First-principles data

TlGa15S16 [P3m1] / HSE06+D3 / cell volume per atom: 21.2 Å3/atom
ZrCo3 [R-3m], (0001) surface / r2SCAN / work function Φ: 3.19 eV
Ta3W(PO4)6 [R3], at 300 K / r²SCAN+U / wavenumber below which vibrational modes carry 50% of the heat current: 37 cm⁻¹
MoSbO5 [P21/c] / r²SCAN+U / Mo 4d electron count per atom (filled states): 3.5 / DOS-weighted average of E − E_VBM over occupied Mo 4d states: -4.23 eV / Sb 5s electron count per atom (filled states): 0.6 / DOS-weighted average of E − E_VBM over occupied Sb 5s states: -9.24 eV / Sb 5p electron count per atom (filled states): 1.0 / DOS-weighted average of E − E_VBM over occupied Sb 5p states: -5.93 eV
In5BiSe9 [Cm] / HSE06+D3(BJ) / calculated E_gap: 1.36 eV
In2AlNAs2 [P-3m1] / BEEF-vdW / formation energy from the elements: 0.17 eV/atom
Rb2TeSe4 [C2/m], n-type carriers / HSE06 with spin–orbit coupling / (PF/τ)_max (300 K, abs(S) ≥ 100 μV/K): 11 ×10¹⁰ W/(m K² s)
bismuth telluroiodide (BiTeI) [P3m1], at a temperature of 600 K / r²SCAN+rVV10 / frequency ω at which the normalized cumulative κL of 100 nm grains reaches 50%: 34 cm⁻¹ / frequency ω at which the normalized cumulative κL of 100 nm grains reaches 90%: 75 cm⁻¹
TlCdFe2Br8 [P1] / r²SCAN+U+rVV10 shifted to the HSE06 gap / calculated blueshift of the absorption onset from the bandgap: 0.16 eV / photon energy hν at the 10 per micron onset of direct absorption: 2.99 eV / optical absorption coefficient for vertical transitions at a wavelength of 589 nm: 0.00 per μm / photovoltaic efficiency limit of a 0.5 μm film from direct optical transitions: 17.2 %
indium phosphide (InP), B atom occupying an In lattice site, at the chemical potential limit most favorable to the defect / r²SCAN+rVV10 with HSE06 band edges / E_form at the VBM (q = 0): 2.02 eV / E_form at the VBM (q = -1): 4.16 eV
In0.875Al0.125As0.6875P0.3125/InAs0.375P0.625 interface, (001) orientation, at the in-plane lattice constant of InP / HSE06 with spin–orbit coupling / conduction band offset (InAs0.375P0.625 relative to In0.875Al0.125As0.6875P0.3125): -0.0255 eV / valence band offset (In0.875Al0.125As0.6875P0.3125 relative to InAs0.375P0.625): 0.0871 eV / calculated band gap of In0.875Al0.125As0.6875P0.3125: 0.894 eV / calculated band gap of InAs0.375P0.625: 0.956 eV
La2AgSn2 [P4/mbm] / r2SCAN / La 5d electron count per atom (filled states): 2.2 / occupied La 5d band centre relative to EF: -1.77 eV / La 4f electron count per atom (filled states): 0.1 / occupied La 4f band centre relative to EF: -1.32 eV / Ag 4d electron count per atom (filled states): 9.8 / occupied Ag 4d band centre relative to EF: -4.56 eV
HfMo2 [Fd-3m] / r2SCAN / SC transition temperature (mu star = 0.10): 0.00 K / SC transition temperature (mu star = 0.16): 0.00 K
HgCdSe2 [R3m] / r²SCAN+rVV10 / G: 13.4 GPa / modulus of elasticity: 37.0 GPa / Poisson ratio (ν): 0.38 / crystal density: 6.81 g/cm3 / K: 53.6 GPa / universal anisotropy factor AU: 1.5
ML α-In2Se3 (octahedral In down) contacted by NbC(100) / r²SCAN+rVV10 (remark: the sheet didn't stay whole) / ideal work of separation (unrelaxed): 0.968 J m-2 / interfacial spacing: 2.86 Å / WF of the contact: 3.68 eV / vacuum level (VL) shift due to the added sheet: 0.153 eV
Ti2O [Cmcm] / r2SCAN / C_abs/V of a small sphere in water (400–700 nm): 15 μm²/μm³ / C_abs/V of a small sphere in water (700–1350 nm): 4.6 μm²/μm³
BeHgZn2Te4 [R3m] / PBEsol / lowest optical phonon frequency at Γ (imaginary shown as negative): 22.79 cm⁻¹
ZrIrPdCu [Pmmm] / r2SCAN (remark: metallic, and in good metals electrons carry most of the heat) / K/G: 2.31 / longitudinal sound velocity: 5.05 km/s / sound velocity vT (shear mode): 2.64 km/s / mean acoustic wave velocity: 2.96 km/s / Debye temperature θD: 355 K / minimum lattice thermal conductivity κ_min: 0.94 W/(m·K)
C3H6AuIN2S [P21/c] / r²SCAN+rVV10 / mean Bader atomic volume of gold: 27.0 Å^3 / mean Bader atomic volume of carbon: 7.7 Å^3 / mean Bader atomic volume of nitrogen: 13.8 Å^3 / mean Bader atomic volume of hydrogen: 5.2 Å^3 / mean Bader atomic volume of sulfur: 25.1 Å^3 / mean Bader atomic volume of iodine: 46.0 Å^3
KBrCl2 [R-3m], applied [1-100]–[0001] shear of +3% / LDA / calculated direct gap Eg,dir: 2.392 eV
Pt9As6Te2 [Fm-3m] / r²SCAN+rVV10 / formation energy from the elements: -0.27 eV/atom
NbNiSi [P63mc] / PET-OMat-S (machine-learned potential) (remark: without LO-TO splitting) / highest Γ-point phonon frequency: 363 cm⁻¹
sodium zinc phosphate (NaZnPO4) [P21/c], Na vacancy / r²SCAN with HSE06 band edges (remark: further charges may be stable) / zero-phonon line for electron capture in charge state 0: 4.08 eV / Franck–Condon relaxation energy on electron trapping by the 0 charge state: 1.45 eV / average phonon energy for electron capture in charge state 0: 75 meV / HR factor S, lower limit (e⁻ capture, charge state 0): 19.4 / classical energy barrier to non-radiative electron capture by the defect in charge state 0: 1.20 eV / peak emission energy Eem for electron capture at charge 0 (if radiative): 2.64 eV
HfGe4Bi5 [P-3m1] / r²SCAN+rVV10 / formation energy from the elements: 0.07 eV/atom